BP in R3m / DFT-LDA / unit-cell volume (hexagonal axes): 92.26 Å³ / number of formula units Z: 3